Computed values

With r2SCAN+rVV10, we obtain for cubic NiAl(110)/bcc Ta(110) a work of separation (WoS) of 4.33 J m⁻², a shortest nearest-neighbour distance across the interface of 2.66 angstrom and a contact potential difference V<sub>CPD</sub> of -0.08 eV. With r2SCAN+rVV10, we obtain for CaFe2O4-type SrY<sub>2</sub>O<sub>4</sub>(001)/zinc-blende ZnTe(110) a work of separation (WoS) of 0.544 J m⁻², a shortest nearest-neighbour distance across the interface of 1.96 angstrom and an interfacial dipole shift of -1.14 eV. Calculations on Cr<sub>2</sub>Ir<sub>3</sub>Zn (P4/mmm, no. 123) with r2SCAN yield a (ρλ)_max (worst transport axis) of 20.1 ×10⁻¹⁶ Ω m². With r2SCAN, we obtain for ZrOsTe (F-43m) a formation energy from the elements of -0.55 eV atom⁻¹. Calculations on CdThMo<sub>3</sub>O<sub>12</sub> (P6<sub>3</sub>/m, no. 176) with HSE06 yield a computed minimum direct energy gap of 5.26 eV, a bandgap calculated with spin–orbit coupling (SOC) of 5.20 eV and a computed spin-orbit-corrected direct band-gap energy of 5.25 eV. Calculations on MgPdZnGa<sub>2</sub> (P2<sub>1</sub>/m, no. 11) with r2SCAN yield a width of the energy range where the principal components of Re ε differ in sign of 0.00 eV and an average interband dielectric loss factor ε″ over the 800–2500 nm band of 32. Calculations on Ba<sub>2</sub>Pd<sub>2</sub>Sn (C2/c, no. 15) with r2SCAN yield a CIE 1976 lightness of 76, an a* value of -2, a yellowness (b*) of 8 and a C* value in CIELAB color space of 8. Calculations on Y<sub>2</sub>Co<sub>2</sub>Ga<sub>3</sub> (C2/m, no. 12) with r2SCAN yield an electron occupation of the 4p subshell per gallium atom of 2.3 and an E<sub>F</sub>-referenced center of mass of the occupied Ga 4p partial DOS of -3.05 eV. With B3LYP, we obtain for Ca<sub>3</sub>SeC<sub>3</sub> (P-6m2, no. 187) ([0001] axis strained uniaxially by -0.75%) a min. optical phonon freq. at Γ (imag. as negative) of 82.33 cm⁻¹. With r2SCAN+U+rVV10, we obtain for RbCaCoCl<sub>5</sub> (C2/c, no. 15) a magnetic moment of 0.38 μ_B/atom. Calculations on EuCO3 (Pnma) with HSE06 yield a computed band gap of 2.58 eV. Calculations on Mg<sub>3</sub>Ir<sub>2</sub>In<sub>3</sub> (P-62m, no. 189) with r2SCAN yield a R(450 nm) of 60 %, a R(550 nm) of 65 %, a R(633 nm) of 72 % and a R(650 nm) of 73 %. With PET-OMAD-S (machine-learned potential), we obtain for TiTaWAl (F-43m) a cell volume per atom of 16.0 A^3/atom. With r2SCAN+DMFT at 600 K with a fixed double counting, paramagnetic, we obtain for MgTi2V2N5 (C2/m) (double counting: fixed, bands: r2scan, kelvin: 600) a gap in the paramagnetic DMFT spectral function of 0.0 eV, a largest long-time local moment (z component, paramagnetic DMFT) of 0.66 Bohr magnetons and a largest instantaneous local magnetic moment along one axis from DMFT of 1.85 Bohr magnetons. Calculations on Pd<sub>4</sub>SbTe (Cmc2<sub>1</sub>, no. 36) with r2SCAN yield a width of the energy range where the principal components of Re ε differ in sign of 0.00 eV and an average interband dielectric loss factor ε″ over the 800–2500 nm band of 45. Calculations on Zn<sub>2</sub>WO<sub>4</sub> (C2/c, no. 15) with r2SCAN+U yield a magnetic moment of 0.00 μ_B/atom.